melt-quenched amorphous Se-Sb-As-Te (30 at.% Sb, 22 at.% As and 17 at.% Te, balance Se); r2SCAN with HSE06's shift (remark: a learned potential made the glass; this method failed a lab check: Tauc gap, between like materials); calculated optical band gap (Tauc): 0.927 eV
melt-quenched amorphous Se-Ge-Ga (35 at.% Ge and 7 at.% Ga, balance Se); r2SCAN with HSE06's shift (remark: a learned potential made the glass; this method failed a lab check: Tauc gap, between like materials); calculated optical band gap (Tauc): 1.279 eV
melt-quenched amorphous SiCaON (35.8 at.% Si, 5.4 at.% Ca, 22.3 at.% O and 36.5 at.% N); r2SCAN with HSE06's shift (remark: a learned potential made the glass); calculated optical band gap (Tauc): 5.144 eV; n at 633 nm: 1.861
melt-quenched amorphous silicon boron aluminum oxide (Si₀.₃₈B₀.₃₄Al₀.₂₈O₁.₆₉); r2SCAN with HSE06's shift (remark: a learned potential made the glass); calculated optical band gap (Tauc): 6.945 eV; n at 633 nm: 1.484
melt-quenched amorphous aluminum silicon oxide (Al₀.₇₅Si₀.₂₅O₁.₆₂₅); r2SCAN with HSE06's shift (remark: a learned potential made the glass); calculated optical band gap (Tauc): 5.826 eV; n at 633 nm: 1.643
melt-quenched amorphous Sb-Se-Ge (33 at.% Se and 14 at.% Ge, balance Sb); r2SCAN with HSE06's shift (remark: a learned potential made the glass; this method failed a lab check: Tauc gap, between like materials); calculated optical band gap (Tauc): 0.531 eV
amorphous Ge37Se57Te6; r2SCAN with HSE06's shift (remark: a learned potential made the glass; this method failed a lab check: Tauc gap, between like materials); calculated optical band gap (Tauc): 1.285 eV
amorphous Ge36Se35Te29; r2SCAN with HSE06's shift (remark: a learned potential made the glass; this method failed a lab check: Tauc gap, between like materials); calculated optical band gap (Tauc): 0.810 eV
melt-quenched amorphous aluminum hafnium silicon oxide (Al₀.₅₅Hf₀.₃₅Si₀.₁O₁.₇₂₅); r2SCAN with HSE06's shift (remark: a learned potential made the glass); calculated optical band gap (Tauc): 5.94 eV; n at 633 nm: 1.841
melt-quenched amorphous Te-doped TiO₂ (14 cation % Te); r2SCAN with HSE06's shift (remark: a learned potential made the glass); calculated optical band gap (Tauc): 3.701 eV; n at 633 nm: 2.381
melt-quenched amorphous Si-Ge-O (cation ratio Si:Ge = 72:28); r2SCAN with HSE06's shift (remark: a learned potential made the glass); calculated optical band gap (Tauc): 6.07 eV; n at 633 nm: 1.517
melt-quenched amorphous Te-As-Ga (30 at.% As and 5 at.% Ga, balance Te); r2SCAN with HSE06's shift (remark: a learned potential made the glass; this method failed a lab check: Tauc gap, between like materials); calculated optical band gap (Tauc): 0.701 eV
amorphous Ge27As18Te55; r2SCAN with HSE06's shift (remark: a learned potential made the glass; this method failed a lab check: Tauc gap, between like materials); calculated optical band gap (Tauc): 0.608 eV
melt-quenched amorphous Zr-doped SiO₂ (17 cation % Zr); r2SCAN with HSE06's shift (remark: a learned potential made the glass); calculated optical band gap (Tauc): 5.982 eV; n at 633 nm: 1.564